| Compound | Symmetry | Method | Result |
|---|---|---|---|
| tetragonal Au2InSr2 | #127 | r2SCAN | Im ε_inter at ħω = 0.5 eV 51; Im ε_inter at ħω = 0.75 eV 30; Im ε_inter at ħω = 1 eV 23; Im ε_inter at ħω = 1.25 eV 16; Im ε_inter at ħω = 1.5 eV 11; Im ε_inter at ħω = 2 eV 13 |
| hexagonal InRhSc | #189 | r2SCAN | Im ε_inter at ħω = 0.5 eV 88; Im ε_inter at ħω = 0.75 eV 32; Im ε_inter at ħω = 1 eV 23; Im ε_inter at ħω = 1.25 eV 20; Im ε_inter at ħω = 1.5 eV 15; Im ε_inter at ħω = 2 eV 17 |
| trigonal Be2ScSi2Ti | #164 | r2SCAN | Im ε_inter at ħω = 3 eV 12; Im ε_inter at ħω = 5 eV 11 |
| Zn2InGa9 | I41/amd | r2SCAN | Im ε_inter at ħω = 3 eV 8.9; Im ε_inter at ħω = 5 eV 1.7 |
| monoclinic CuNbPd4 | #12 | r2SCAN | Im ε_inter at ħω = 3 eV 26; Im ε_inter at ħω = 5 eV 6.7 |
| tetragonal PaSe4Th3 | #139 | r²SCAN+rVV10 | Im ε_inter at ħω = 0.5 eV 97; Im ε_inter at ħω = 0.75 eV 68; Im ε_inter at ħω = 1 eV 46; Im ε_inter at ħω = 1.25 eV 26; Im ε_inter at ħω = 1.5 eV 17; Im ε_inter at ħω = 2 eV 7.1 |
| orthorhombic Sc4Se3Te | #47 | r2SCAN | Im ε_inter at ħω = 0.5 eV 34; Im ε_inter at ħω = 0.75 eV 15; Im ε_inter at ħω = 1 eV 7.0; Im ε_inter at ħω = 1.25 eV 5.5; Im ε_inter at ħω = 1.5 eV 6.0; Im ε_inter at ħω = 2 eV 3.1 |
| tetragonal GaNi4Si3Y2 | #115 | r2SCAN | Im ε_inter at ħω = 0.5 eV 72; Im ε_inter at ħω = 0.75 eV 42; Im ε_inter at ħω = 1 eV 26; Im ε_inter at ħω = 1.25 eV 17; Im ε_inter at ħω = 1.5 eV 11; Im ε_inter at ħω = 2 eV 12 |